Simulation summary

Crystal & Space group & Functional & Result \\
\hline
Sc2SbP & P6_3/mmc & r2SCAN meta-GGA & volume of the conventional unit cell 176.1 Å³; number of atoms in the cell 8 \\
InAlSb2 & P3m1 & PET-OMat-S (machine-learned potential) & volume of the conventional unit cell (4 atoms) 133.1 Å³ \\